{"compound": "Ga4Al3In3P4Sb6", "space_group": "Cm", "system": "at 1.5 GPa", "method": "HSE06", "maximum distance from Ga to its first-shell neighbors [angstrom]": 2.611, "ΔV/V [%]": -2.455}
{"compound": "AlGaO₃", "space_group": "No. 15", "system": "-1.6% biaxial strain parallel to (001)", "method": "r2SCAN", "maximum distance from Ga to its first-shell neighbors [angstrom]": 1.869, "strain perpendicular to the (001) plane [%]": 1.250}
{"compound": "GeGa2O4", "space_group": "Ama2", "method": "r2SCAN", "maximum distance from Ga to its first-shell neighbors [angstrom]": 1.895}